DFT results

Calculations on Rb2Bi2US6 (C2/m) with r2SCAN+rVV10 yield an energy above hull of 0.0 meV/atom, a cohesive energy of 4.01 eV/atom, a density of 5.06 g/cm³ and a formation energy with spin-orbit coupling of -1.106 eV/atom.
Calculations on YAcGeO5 (C2/c) with r²SCAN yield an energy above hull of 39 meV/atom, a cohesive energy of 6.33 eV/atom, a density of 6.35 g/cm³ and a formation energy with spin-orbit coupling of -3.107 eV/atom.
Calculations on Sr4Fe6O13 (Iba2) with r2SCAN+U yield an energy above hull of 26 meV/atom and a density of 5.09 g/cm³.
With r2SCAN+U, we obtain for Cu2InF6 (P-1) an energy above hull of 89 meV/atom and a density of 5.09 g/cm³.
Calculations on BaZn2Si2O7 (Cmcm) with r²SCAN yield an energy above hull of 0.0 meV/atom, a cohesive energy of 5.53 eV/atom and a density of 4.31 g/cm³.
Calculations on K2BaPbBi2 (Pmc21) with r2SCAN+rVV10 yield an energy above hull of 12 meV/atom, a cohesive energy of 2.71 eV/atom, a density of 5.83 g/cm³ and a formation energy with spin-orbit coupling of -0.666 eV/atom.
Calculations on NaCoF6 (R-3m) with r2SCAN+U yield an energy above hull of 19 meV/atom and a density of 3.41 g/cm³.
With r2SCAN+rVV10, we obtain for MoTeSe (R3m) an energy above hull of 27 meV/atom, a cohesive energy of 4.24 eV/atom, a density of 7.26 g/cm³ and a formation energy with spin-orbit coupling of -0.498 eV/atom.